{"compound": "CuAu-ordered CuAlSe2", "method": "DFT (LDA)", "energy per atom referenced to the I-42d structure [meV/atom]": 62.71}
{"compound": "AgAlS2", "space_group": "R-3m", "method": "DFT (PBEsol)", "energy per atom referenced to the I-42d structure [meV/atom]": 17.11}